Simulation summary

| Formula | Symmetry | System | Method | Seebeck coefficient at 900 K (doping 1e+18 per cm³) [μV/K] | Seebeck coefficient at 900 K (doping 1e+19 per cm³) [μV/K] | Seebeck coefficient at 900 K (doping 1e+20 per cm³) [μV/K] | Seebeck coefficient at 900 K (doping 1e+21 per cm³) [μV/K] |
|---|---|---|---|---|---|---|---|
| CaSr3O4 | Cmmm | electrons in the conduction band | HSE06 + SOC | -659 | -461 | -268 | -103 |